DFT results

hybrid DFT (HSE06) run on GaPt6Ba2As(11-20) slab in R-3m, thickness t = 6.7 Å (remark: doubtful: the average over energy may be far from the value at the Fermi level itself, and can even change the other way) finished: density of states within about 0.2 eV of the Fermi level = 0.385 states/eV per atom
vdW-DF-cx run on Co4Ti3Mn in Im-3m finished: density of states within about 0.2 eV of the Fermi level = 0.929 states/eV per atom, spin polarisation near the Fermi level = 1.60 %, largest spin moment on one atom = 3.012 μB
r2SCAN+SOC run on Cr3Si-type Nb3Sb, biaxial ε_∥ = +1.2%, (110) plane finished: density of states within about 0.2 eV of the Fermi level = 0.532 states/eV per atom, energy relative to the unstrained cell = 4.665 meV/atom, mean in-plane stress, positive in tension = 3.348 GPa
DFT-PBEsol run on Al4Hf2Y in I4/mmm, biaxial ε_∥ = +0.8%, (001) plane finished: density of states within about 0.2 eV of the Fermi level = 0.837 states/eV per atom, energy relative to the unstrained cell = 1.559 meV/atom, mean in-plane stress, positive in tension = 1.561 GPa
DFT (r2SCAN) run on AlGa2La4(10-11) slab in R-3m, thickness t = 8.8 Å finished: density of states within about 0.2 eV of the Fermi level = 0.720 states/eV per atom
DFT (r2SCAN) run on RuRh in P-3m1, +1% uniaxial strain along [11-20] finished: density of states within about 0.2 eV of the Fermi level = 1.167 states/eV per atom, energy relative to the unstrained cell = 1.690 meV/atom, uniaxial stress, positive in tension = 4.168 GPa
N12 run on GaY2Ag in Fm-3m finished: density of states within about 0.2 eV of the Fermi level = 0.743 states/eV per atom, mean Fermi velocity = 2.542 10⁵ m/s
DFT-PBEsol run on IrRbSbO6 in P312, +5.4% [11-20]/[0001] shear strain finished: density of states within about 0.2 eV of the Fermi level = 0.654 states/eV per atom, spin polarisation near the Fermi level = 36.23 %, largest spin moment on one atom = 0.744 μB
SCAN+rVV10 run on Al3Li in Cmmm, keeping the ZnAl3 lattice finished: density of states within about 0.2 eV of the Fermi level = 0.367 states/eV per atom, mean Fermi velocity = 11.14 10⁵ m/s
DFT-PBEsol run on Co2LiSi in Fm-3m finished: density of states within about 0.2 eV of the Fermi level = 0.590 states/eV per atom, mean Fermi velocity = 3.784 10⁵ m/s
DFT (LDA) run on ZrAuCu4 in F-43m finished: density of states within about 0.2 eV of the Fermi level = 0.553 states/eV per atom
DFT-PBEsol run on GaTi2C MAX phase in P63/mmc, uniaxial strain ε = -2.4% along [0001] finished: density of states within about 0.2 eV of the Fermi level = 0.341 states/eV per atom, energy relative to the unstrained cell = 6.637 meV/atom, uniaxial stress, positive in tension = -6.459 GPa
DFT-PBEsol run on γ'-MoC in P63/mmc, at 4 GPa finished: density of states within about 0.2 eV of the Fermi level = 0.343 states/eV per atom
r2SCAN+SOC run on Pd6Ge2Sb(10-10) slab in P-62m, thickness t = 12.3 Å finished: density of states within about 0.2 eV of the Fermi level = 0.237 states/eV per atom
hybrid DFT (HSE06) run on InB4P4Sb in Imm2 finished: density of states within about 0.2 eV of the Fermi level = 0.030 states/eV per atom
LAK run on Al2Ni3PtHf2 in P3m1 finished: density of states within about 0.2 eV of the Fermi level = 0.524 states/eV per atom
optB88-vdW run on Cu2RhPt in Cmmm finished: density of states within about 0.2 eV of the Fermi level = 1.495 states/eV per atom, mean Fermi velocity = 2.627 10⁵ m/s
DFT-PBEsol run on platinum in R-3m, biaxial ε_∥ = +2%, (0001) plane finished: density of states within about 0.2 eV of the Fermi level = 1.953 states/eV per atom, mean Fermi velocity = 3.118 10⁵ m/s, mean in-plane stress, positive in tension = 5.830 GPa
DFT-PBEsol run on AlScGe in P-62m finished: density of states within about 0.2 eV of the Fermi level = 0.416 states/eV per atom, shear modulus (Hill average) = 52.93 GPa, Young's modulus (Hill average) = 133.2 GPa, elastic constant C11 = 164.7 GPa, elastic constant C12 = 66.47 GPa, elastic constant C13 = 58.20 GPa
DFT-PBEsol run on W3V in Immm finished: density of states within about 0.2 eV of the Fermi level = 0.395 states/eV per atom, mean Fermi velocity = 7.261 10⁵ m/s, shear modulus (Hill average) = 131.2 GPa, Young's modulus (Hill average) = 342.5 GPa, Drude plasma energy (mean over directions) = 6.783 eV, resistivity times mean free path, ρλ (mean over directions) = 9.302 10⁻¹⁶ Ω m²
rVV10 run on hexagonal Sb2Te in P-3m1, under biaxial strain of +1.5% in the (10-10) plane, other dimensions fixed finished: density of states within about 0.2 eV of the Fermi level = 0.061 states/eV per atom, energy relative to the unstrained cell = 3.690 meV/atom, mean in-plane stress, positive in tension = 1.119 GPa
HISS+SOC run on Pd3Ca2Sb in R-3m finished: density of states within about 0.2 eV of the Fermi level = 0.447 states/eV per atom
hybrid DFT (HSE06) run on InV2N in P63/mmc, keeping the Ti2InN lattice finished: density of states within about 0.2 eV of the Fermi level = 0.607 states/eV per atom
LDA (VWN) run on Sn2PdY in P4/nmm finished: density of states within about 0.2 eV of the Fermi level = 0.531 states/eV per atom